| Crystal | Space group | Case | Functional | Result |
|---|---|---|---|---|
| ZrRuRh2B | P4/mmm | - | DFT (PBEsol) | elastic constant C33 470.9 GPa; elastic constant C44 111.3 GPa; Drude plasma energy (mean over directions) 3.705 eV; Drude plasma energy (in the basal plane) 3.294 eV; Drude plasma energy (along c) 4.414 eV; resistivity times mean free path, ρλ (mean over directions) 12.82 10⁻¹⁶ Ω m² |
| MgCu2-type YbNi₂ | - | - | r2SCAN meta-GGA | states at Fermi level with spin-orbit coupling 2.73 per eV per atom |
| Sr2Cu2In | Immm | - | r2SCAN meta-GGA | shear modulus 19.9 GPa; Young's modulus 51.5 GPa; Poisson ratio 0.30; density 5.43 g/cm³; hydrostatic bulk modulus 41.0 GPa; universal anisotropy index 0.62 |
| KBa₂AsO | P4/mmm | - | r2SCAN+rVV10 | energy above hull 38 meV/atom; cohesive energy 3.96 eV/atom; density 4.75 g/cm³ |
| Sr₄Pd₄Si | P4₂/n | - | r2SCAN meta-GGA | plasma frequency 2.47 eV; rms Fermi velocity 3.71 ×10⁵ m/s; resistivity times mean free path 31.6 ×10⁻¹⁶ Ω m²; lowest plasma frequency 2.44 eV; highest plasma frequency 2.49 eV; resistivity times mean free path along best axis 31.2 ×10⁻¹⁶ Ω m² |
| LiNpCl₆ | C2/m | - | r2SCAN+rVV10 | nearest neighbours (Np–Cl) 2.50 Å; nearest neighbours (Li–Cl) 2.51 Å |
| GaSe₁₋ₓSₓ (x = 0.5) | P6₃/mmc | random-alloy phase | HSE06 hybrid DFT | computed band gap with spin-orbit coupling 2.14 eV; computed least direct gap 2.31 eV; computed gap bowing -0.02 eV |
| Sr₂NiI | P2₁/m | in the unit cell of Sr₂PtI | PBEsol+DMFT | largest lasting moment of a d shell in the paramagnet 0.000 μB; largest instantaneous moment of a d shell 0.446 μB; mass enhancement of the quasiparticles 1.001 |